{"compound": "tetragonal Na₂Ba₂ZrO₅", "space_group": "No. 123", "method": "r²SCAN", "total magnetic moment [μB per formula unit]": 0.00}
{"compound": "orthorhombic ScNi₃", "space_group": "No. 59", "method": "r²SCAN", "remark": "the magnetic order is undecided", "magnetic moment [μB/formula unit]": 0.00}
{"compound": "GaVO4", "space_group": "Cmcm", "method": "r²SCAN", "total magnetic moment per formula unit [μB]": 0.00}
{"compound": "MoIrSi", "space_group": "Pnma", "method": "r²SCAN", "net moment per formula unit [μB]": 0.00}